compound & symmetry & system & method & remark & result \\
\hline
Ga₄Se₃S & P6₃mc & -2.4% strain applied along the [1-100] axis & EV93 & - & hole effective mass (harmonic mean over directions) 0.430 m0 \\
K₄ICl₃ & Pm-3m & - & PBEsol & - & hole effective mass (harmonic mean over directions) 1.210 m0; Hill-averaged shear modulus GH 8.58 GPa; polycrystalline Young's modulus (Hill) 21.90 GPa; highest Gamma-point phonon wavenumber of the calculated cell 179.7 cm-1; mixing energy relative to KCl and KI in the Fm-3m structure 45.09 meV per atom; Poisson's ratio νH in the Hill approximation 0.277 \\
BeZn2HgTe4 & P-42m & - & PBEsol & - & hole effective mass (harmonic mean over directions) 0.166 m0; Hill-averaged shear modulus GH 23.08 GPa; polycrystalline Young's modulus (Hill) 60.05 GPa; stiffness matrix element C11 70.89 GPa; stiffness matrix element C12 40.50 GPa \\
GaBN₂ & Pmma & - & rev-vdW-DF2 & doubtful & hole effective mass (harmonic mean over directions) 0.789 m0 \\
Sr₄TeS₃ & Pm-3m & - & PBEsol & - & hole effective mass (harmonic mean over directions) 0.402 m0; Hill-averaged shear modulus GH 29.93 GPa; polycrystalline Young's modulus (Hill) 73.95 GPa; highest Gamma-point phonon wavenumber of the calculated cell 194.8 cm-1; mixing energy relative to SrS and SrTe in the Fm-3m structure 84.30 meV per atom; Poisson's ratio νH in the Hill approximation 0.235 \\
Al5CuSe6S2 & R3m & - & PBEsol & - & hole effective mass (harmonic mean over directions) 0.735 m0 \\
AgLaMgP₂ & P3m1 & - & WC & - & hole effective mass (harmonic mean over directions) 0.357 m0 \\
C₄H₅BrN₂O & P-1 & - & r2SCAN+D4 & - & hole effective mass (harmonic mean over directions) 3.278 m0 \\